We ran r2SCAN with HSE06 band edges on the V(Ge) defect in CdCu2GeSSe3 (space group Cm) (optimal growth conditions for forming the defect) and found that its defect formation energy of the +2 charge state for EF at the valence band edge is 2.55 eV, its defect formation energy of the +1 charge state for EF at the valence band edge is 3.00 eV, its defect formation energy of the -2 charge state for EF at the valence band edge is 4.97 eV, its defect formation energy of the -3 charge state for EF at the valence band edge is 6.30 eV and its defect formation energy of the -4 charge state for EF at the valence band edge is 7.43 eV. When the Cd(i) defect in Br3CdCs (space group P6_3/mmc) (optimal growth conditions for forming the defect) is calculated with r2SCAN+rVV10 with HSE06 band edges (remark: further charges may be stable), the defect formation energy of the +2 charge state for EF at the valence band edge is -2.47 eV, the defect formation energy of the +1 charge state for EF at the valence band edge is -0.15 eV and the defect formation energy of the 0 charge state for EF at the valence band edge is 2.49 eV. We ran r2SCAN with HSE06 band edges on the Zr(Dy) defect in Dy2O3 (space group P-3m1) (optimal growth conditions for forming the defect) and found that its defect formation energy of the +1 charge state for EF at the valence band edge is -3.54 eV and its defect formation energy of the -1 charge state for EF at the valence band edge is 6.68 eV. When the Si(V) defect in N3VZn2 (space group Cmc2_1) (equilibrated with the crystal's decomposition phases) is calculated with r2SCAN with HSE06 band edges (remark: further charges may be stable), the defect formation energy of the +1 charge state for EF at the valence band edge is 2.15 eV, the defect formation energy of the 0 charge state for EF at the valence band edge is 1.86 eV and the defect formation energy of the -1 charge state for EF at the valence band edge is 2.20 eV. We ran r2SCAN with HSE06 band edges on the O(P) defect in P14Sr3 (space group P2_1/c) (Wyckoff site 4e at 0.25, 0.0, 0.68, growth conditions giving the lowest defect formation energy) and found that its defect formation energy of the +1 charge state for EF at the valence band edge is 1.12 eV, its defect formation energy of the 0 charge state for EF at the valence band edge is 2.65 eV, its defect formation energy of the -1 charge state for EF at the valence band edge is 4.21 eV, its defect formation energy of the -2 charge state for EF at the valence band edge is 6.18 eV and its defect formation energy of the -3 charge state for EF at the valence band edge is 8.46 eV. We ran r2SCAN with HSE06 band edges on Na on Zr's site in ZrO2 (space group Pca21) (in the growth that favours it most) (remark: further charges may be stable) and found that its defect formation energy of the 0 charge state for EF at the valence band edge is 4.83 eV, its defect formation energy of the -1 charge state for EF at the valence band edge is 5.89 eV, its defect formation energy of the -2 charge state for EF at the valence band edge is 7.43 eV and its defect formation energy of the -3 charge state for EF at the valence band edge is 8.69 eV. We ran r2SCAN with HSE06 band edges on the Ag(Zn) defect in AgPS4Zn (space group Pna2_1) (optimal growth conditions for forming the defect) (remark: further charges may be stable) and found that its defect formation energy of the +1 charge state for EF at the valence band edge is 1.01 eV, its defect formation energy of the -1 charge state for EF at the valence band edge is 1.38 eV and its defect formation energy of the -2 charge state for EF at the valence band edge is 4.64 eV. When the F(Se) defect in AsSbSe3 (space group Pnma) (Wyckoff 4c, x = 0.17, y = 0.25, z = 0.97, in the chemical potential limit that most favors the defect) is calculated with r2SCAN+rVV10 with HSE06 band edges, the defect formation energy of the +1 charge state for EF at the valence band edge is 0.07 eV and the defect formation energy of the -1 charge state for EF at the valence band edge is 1.65 eV. When the V(La) defect in La2O2Te (space group I4/mmm) (optimal growth conditions for forming the defect) is calculated with r2SCAN with HSE06 band edges, the defect formation energy of the 0 charge state for EF at the valence band edge is 4.23 eV, the defect formation energy of the -1 charge state for EF at the valence band edge is 4.25 eV, the defect formation energy of the -2 charge state for EF at the valence band edge is 4.32 eV and the defect formation energy of the -3 charge state for EF at the valence band edge is 4.47 eV. We ran r2SCAN with HSE06 band edges on the Se(Zn) defect in wurtzite SeZn (space group P6_3mc) (optimal growth conditions for forming the defect) and found that its defect formation energy of the +2 charge state for EF at the valence band edge is 1.02 eV, its defect formation energy of the +1 charge state for EF at the valence band edge is 1.18 eV, its defect formation energy of the 0 charge state for EF at the valence band edge is 1.75 eV, its defect formation energy of the -1 charge state for EF at the valence band edge is 3.57 eV and its defect formation energy of the -2 charge state for EF at the valence band edge is 5.42 eV. When the Ga(Al) defect in Ag2AlGaSe4 (space group I-4) (optimal growth conditions for forming the defect) is calculated with r2SCAN+rVV10 with HSE06 band edges, the defect formation energy of the 0 charge state for EF at the valence band edge is 0.01 eV. When Li on Cd's site in Cd3BeS4 (space group I-42m) (site 2a at 0 0 0, in the growth that favours it most) is calculated with r2SCAN with HSE06 band edges, the defect formation energy of the +1 charge state for EF at the valence band edge is 0.80 eV, the defect formation energy of the 0 charge state for EF at the valence band edge is 1.04 eV and the defect formation energy of the -1 charge state for EF at the valence band edge is 1.50 eV.